Calculated properties

| crystal | symmetry | method | remark | result |
|---|---|---|---|---|
| B1 CsCl | - | r²SCAN | - | volume of the unit cell (Z = 4) 344.7 Å³ |
| In₃GaTeSe₂S | Pm | optB88-vdW | - | volume of the unit cell (8 atoms) 219.8 Å³; volume per atom 27.48 Å³ |
| ZrTa₂Ge₂Si₄ | C2 | GGA-PBE | - | volume of the unit cell 284.8 Å³; number of atoms in the cell 18; volume per atom 15.82 Å³ |
| Mg₂TaVO₆ | R3 | r²SCAN+U | - | volume of the unit cell (hexagonal axes, 30 atoms) 319.8 Å³ |
| NaAgGeO₃ | Pmm2 | GGA-PBE | - | volume of the unit cell 178.6 Å³; number of formula units Z 2; volume per atom 14.88 Å³ |
| CdMnS2 | Cm | r²SCAN | - | volume of the unit cell 188.0 Å³; number of formula units Z 2 |
| Ba₂SrSn₃O₉ | Cmmm | GGA-PBEsol | - | volume of the unit cell 414.8 Å³; number of atoms in the cell 30; volume per atom 13.83 Å³ |
| chalcopyrite MgSiAs₂ | - | GGA-PBEsol | - | volume of the unit cell 374.1 Å³; number of formula units Z 4 |
| HfZr2Se6 | Immm | PET-OMat-S (machine-learned potential) | - | volume of the unit cell (Z = 2) 427.5 Å³; volume per atom 23.75 Å³ |
| Na₃Ba₁₃Ir₄ | Im3̄m | r²SCAN+rVV10 | - | volume of the unit cell (40 atoms) 1851 Å³; volume per atom 46.27 Å³ |
| Ag | Pmna | r²SCAN | - | volume of the unit cell (22 atoms) 384.1 Å³ |
| wurtzite ZnO | P63mc | GGA-PBE | - | volume of the unit cell (4 atoms) 49.64 Å³ |
| CrPdPt₃ | C2/m | r²SCAN | - | volume of the unit cell 296.8 Å³; number of formula units Z 4 |
| Nb₂IrCo₅ | Amm2 | r²SCAN | - | volume of the unit cell (Z = 2) 197.0 Å³ |
| RuTaCN | Amm2 | r²SCAN+SOC | - | volume of the unit cell 168.2 Å³; number of atoms in the cell 16; volume per atom 10.51 Å³ |
| Cr(PO₄)F | P1̄ | r²SCAN+U | - | volume of the unit cell 161.8 Å³; number of atoms in the cell 14; volume per atom 11.56 Å³ |
| Ga₄SbAs₃ | P4̄3m | GGA-PBE | - | volume of the unit cell 204.7 Å³; number of formula units Z 1 |
| MnCoNiAl | P4mm | SevenNet-l3i5 (machine-learned potential) | - | volume of the unit cell (Z = 1) 46.64 Å³ |
| CdZn₅S₅Se | P3m1 | HSEsol | - | volume of the unit cell 247.6 Å³; number of formula units Z 1 |
| Tl₂HfO₃ | Pnma | r²SCAN | - | volume of the unit cell 524.4 Å³; number of atoms in the cell 24 |
| NiIr₃Co₄ | C222 | GGA-PBEsol | doubtful: it relaxed to a cell whose proportions differ from the given one's by over 8% | volume of the unit cell 188.6 Å³; number of formula units Z 2 |
| CsCuHgTe₂ | I4̄m2 | r²SCAN | - | volume of the unit cell 325.2 Å³; number of atoms in the cell 10; volume per atom 32.52 Å³ |
| La₃FeGa₃Ge₂ | P6̄2m | r²SCAN+rVV10 | - | volume of the unit cell 195.1 Å³; number of formula units Z 1; volume per atom 21.68 Å³ |
| Sr2Pd4As3 | I-4m2 | PET-OMat-S (machine-learned potential) | - | volume of the unit cell 382.9 Å³; number of atoms in the cell 18 |
| Sn4GeSi3 | Cm | r²SCAN | - | volume of the unit cell 439.6 Å³; number of formula units Z 2 |
| KNaTiCl₆ | P2₁ | r²SCAN+U+rVV10 | - | volume of the unit cell 444.8 Å³; number of atoms in the cell 18 |
| MnZr₃S₆ | Cmc2₁ | r²SCAN | - | volume of the unit cell 784.8 Å³; number of atoms in the cell 40; volume per atom 19.62 Å³ |
| HfNb₂Mo | P4/mmm | optB88-vdW | - | volume of the unit cell 73.15 Å³; number of formula units Z 1; volume per atom 18.29 Å³ |
| TaMoSe₄ | P6̄m2 | optB86b-vdW | - | volume of the unit cell (Z = 1) 127.9 Å³; volume per atom 21.31 Å³ |
| VMoC₂ | P4/mmm | PET-MAD-S 1.6 (machine-learned potential) | - | volume of the unit cell 38.95 Å³; number of formula units Z 1 |
| ordered Al₀.₇₅Ga₀.₂₅N | Pm3̄m | GGA-PBEsol | - | volume of the unit cell 68.81 Å³; number of atoms in the cell 8 |
| Y₂MgGe₂ | P4/mbm | r²SCAN | - | volume of the unit cell 223.8 Å³; number of formula units Z 2 |